DFT results

We ran r2SCAN+rVV10 on NaCl-type HoTe and found that its interband ε2 (3 eV) is 2.0 and its interband ε2 (5 eV) is 9.0.
We ran DFT-r2SCAN on Ga₆Ca₅Sr [Cmmm] and found that its interband ε2 (3 eV) is 8.7 and its interband ε2 (5 eV) is 4.4.
We ran r2SCAN+rVV10 on Y₅As₄Te [C2/m] and found that its interband ε2 (3 eV) is 9.8 and its interband ε2 (5 eV) is 9.6.
We ran r2SCAN+rVV10 on GaLa₄TeS₂ [P2/m] and found that its interband ε2 (0.5 eV) is 32, its interband ε2 (0.75 eV) is 31, its interband ε2 (1 eV) is 22, its interband ε2 (1.25 eV) is 16, its interband ε2 (1.5 eV) is 10 and its interband ε2 (2 eV) is 6.9.